First-principles data

TaW$_2$Mo$_3$N$_6$ in P3m1 | GGA-PBE | unit-cell volume (Z = 1) 144.7 Å³